DFT results

1. Hf₅C₄O [R3̄m, rhombohedral]: HISS unit cell volume (hexagonal axes, Z = 3) 369.7 Å³
2. Ni-In-Ga compound Ni₂InGa [P6̄m2, hexagonal]: r2SCAN volume of the unit cell 186.7 Å³, number of atoms in the cell 12
3. gallium aluminum arsenide (Ga₂Al₃As₅) [I4̄m2, tetragonal]: PET-MAD-S 1.6 (machine-learned potential) volume of the conventional unit cell 457.8 Å³, number of atoms in the cell 20, volume per atom 22.89 Å³
4. V4N2PAs [P-6m2]: r2SCAN cell volume (8 atoms) 90.16 Å³
5. Sc3ThZrCN4 [P21/m]: r2SCAN cell volume V 526.0 Å³, number of atoms in the cell 40
6. Ba2TiSnO6 [Fm-3m]: PET-OMat-S (machine-learned potential) unit cell volume 555.9 Å³, number of atoms in the cell 40, volume per atom 13.90 Å³
7. elpasolite Cs2KAlF6 [Fm-3m]: LDA unit-cell volume (40 atoms) 642.7 Å³
8. ReFe3N [Pm-3m]: PBEsol volume of the unit cell 52.43 Å³, number of atoms in the cell 5, volume per atom 10.49 Å³
9. Cr2NiPt5 [I4/mmm]: PET-OMat-S (machine-learned potential) cell volume V (16 atoms) 229.9 Å³
10. MgZr2Pd3 [P4/mmm]: r2SCAN volume of the unit cell (Z = 1) 106.6 Å³
11. cesium manganese oxide (Cs₂Mn₃O₄) [C2/c, monoclinic]: PBE+U unit cell volume 676.4 Å³, number of formula units Z 4, volume per atom 18.79 Å³
12. calcium zinc telluride (Ca₂ZnTe₃) [P6₃22, hexagonal]: AM05 cell volume (12 atoms) 352.4 Å³
13. calcium thallium nitride (Ca₃TlN) [Pm3̄m, cubic]: r2SCAN cell volume 118.4 Å³, number of atoms in the cell 5
14. Nb-Rh compound NbRh₂ [P6₃/mmc, hexagonal]: PBEsol volume of the unit cell 89.27 Å³, number of formula units Z 2
15. Cr-Pd compound Cr₃Pd [Pm3̄n, cubic]: r2SCAN (remark: doubtful: the cells may be in different spin or electronic states, so their differences needn't come from the stated change) unit cell volume (Z = 2) 98.53 Å³
16. potassium lithium oxide (KLiO) [C2/c, monoclinic]: HSE06 cell volume V 382.3 Å³, number of atoms in the cell 24
17. zinc zirconium titanium oxide (Zn₂ZrTiO₆) [R3, rhombohedral]: SevenNet-l3i5 (machine-learned potential) conventional cell volume (hexagonal axes) 342.8 Å³, number of formula units Z 3
18. Tl2SrTa2O7 [I4/mmm]: r²SCAN+rVV10 conventional cell volume 356.9 Å³, number of formula units Z 2, volume per atom 14.87 Å³
19. cubic perovskite SrNbO₃ [Pm3̄m, cubic]: PBE cell volume V (5 atoms) 66.99 Å³
20. Zn₂Sn₂P₃Sb [C2, monoclinic]: r²SCAN0+SOC unit cell volume 389.6 Å³, number of atoms in the cell 16
21. GaAl3N3As [R3m]: r2SCAN unit cell volume (hexagonal axes) 313.7 Å³, number of atoms in the cell 24, volume per atom 13.07 Å³
22. Fe-Mn-Ga compound Fe₂MnGa [Fm3̄m, cubic]: revTPSS volume of the unit cell 176.6 Å³, number of formula units Z 4, volume per atom 11.04 Å³
23. cesium copper titanium fluoride (CsCuTiF₇) [Cmcm, orthorhombic]: r²SCAN+U volume of the unit cell (40 atoms) 636.8 Å³
24. magnesium rhodium germanide (Mg₂RhGe) [P6₃/mmc, hexagonal]: r2SCAN volume of the conventional unit cell (8 atoms) 138.5 Å³